1. KNbSe₂ (P6₃/mmc, hexagonal), no spin: r²SCAN shear elastic modulus 41 GPa, modulus of elasticity 101 GPa
2. PrB₄C₂ (I4/mmm, tetragonal): r²SCAN shear elastic modulus 202 GPa, modulus of elasticity 469 GPa
3. Li2Mg(CO3)2 (P-1): r2SCAN+rVV10 shear elastic modulus 41 GPa, modulus of elasticity 105 GPa
4. Zr₄Nb₅Ga (P4mm, tetragonal): PBE shear elastic modulus 24 GPa, modulus of elasticity 67 GPa
5. Li2WSiO6 (R3): r²SCAN shear elastic modulus 140.4 GPa, modulus of elasticity 336 GPa
6. Mn₄BeB₄ (Immm, orthorhombic): r²SCAN shear elastic modulus 168.4 GPa, modulus of elasticity 380 GPa
7. YAlSi (Cmcm, orthorhombic): r²SCAN shear elastic modulus 69 GPa, modulus of elasticity 166 GPa
8. Y₃Cu₅Be₂Si₅ (Imm2, orthorhombic): PBE shear elastic modulus 74 GPa, modulus of elasticity 183 GPa